Within DFT (r2SCAN), CuHf₃H₄ [P4/mmm] is found to have a cell volume V of 85.60 Å³ and a number of atoms in the cell of 8.
Within r²SCAN+rVV10, SmIO₅ [C2/c] is found to have a cell volume V of 397.9 Å³ and a number of formula units Z of 4.
Within DFT-LDA, MoAg [P-6m2] is found to have a cell volume V (Z = 1) of 31.01 Å³ and a volume per atom of 15.50 Å³.
Nb3W6TaMo2 [Immm] was studied in hybrid DFT (HSE06), where its cell volume V equals 390.9 Å³, its number of formula units Z equals 2 and its volume per atom equals 16.29 Å³.
aluminium oxide (Al₂O₃) [R3̄] was studied in DFT (PBE), where its cell volume V (hexagonal axes) equals 274.9 Å³ and its number of atoms in the cell equals 30.
Within DFT (PBEsol), Mo₂W₄NbTa [P4̄m2] is found to have a cell volume V (8 atoms) of 127.7 Å³.
Within DFT (PBEsol), Ba2CoNiSb2 [P-6m2] is found to have a cell volume V (Z = 1) of 161.8 Å³ and a volume per atom of 26.97 Å³.
Cd2SSe [P3m1] was studied in DFT (r2SCAN), where its cell volume V equals 217.3 Å³, its number of atoms in the cell equals 8 and its volume per atom equals 27.16 Å³.
GaZn₂AgS₄ [Ama2] was studied in DFT (r2SCAN), where its cell volume V (32 atoms) equals 659.5 Å³.
GaNi₂Co [P4/mmm] was studied in rVV10, where its cell volume V equals 46.82 Å³ and its number of formula units Z equals 1.
Within AM05, Mg3Zr4Al [P4/mmm] is found to have a cell volume V (Z = 1) of 165.8 Å³ and a volume per atom of 20.72 Å³.
Within DFT (PBE), TiHfSr₂O₆ [P4/mmm] is found to have a cell volume V of 132.5 Å³ and a number of atoms in the cell of 10.